r²SCAN+rVV10 predicts that In12NTi2 in P-3m1 has a ΔEf of -0.29 eV/atom.